{"compound": "trigonal Pt₇Al₃O₆", "space_group": "P3̄m1", "system": "(011̄2) surface plane", "method": "r²SCAN", "surface energy [J/m²]": 1.55}
{"compound": "trigonal Li₃Ag₁₄IBr₁₈", "space_group": "P31m", "method": "r²SCAN+D4", "energy of formation [eV per atom]": -0.55}
{"compound": "monoclinic CuGeSiP₃", "space_group": "Cm", "method": "r²SCAN", "mean on site force constant (Cu) [N/m]": 118, "mean on site force constant (Ge) [N/m]": 207, "mean on site force constant (Si) [N/m]": 229, "mean on site force constant (P) [N/m]": 206}
{"compound": "orthorhombic Li₉BiSb₂", "space_group": "Immm", "system": "+1.5% equibiaxial strain in (001)", "method": "SevenNet-l3i5 (machine-learned potential)", "volume [Å³ per atom]": 18.4}
{"compound": "2D heterostructure MgBr₂/MgPSe₃", "method": "r²SCAN+rVV10 with HSE06 band edges", "electron barrier from the lower sheet into the upper [eV]": 1.39}
{"compound": "Sr3Pd2O6", "space_group": "C2/c", "system": "at 600 K", "method": "r²SCAN", "lattice thermal conductivity (a) [W/(m K)]": 2.9, "lattice thermal conductivity (b) [W/(m K)]": 1.9, "lattice thermal conductivity (c) [W/(m K)]": 3.0}
{"compound": "MgPt2Zn2", "space_group": "P4/mbm", "method": "r²SCAN", "interband ε2 (3 eV)": 9.4, "interband ε2 (5 eV)": 7.1}
{"compound": "AgNiF3", "space_group": "Cmcm", "system": "at 300 K", "method": "r²SCAN+U", "frequency below which heat is carried in 100 nm grains (50%) [cm-1]": 91, "frequency below which heat is carried in 100 nm grains (90%) [cm-1]": 302}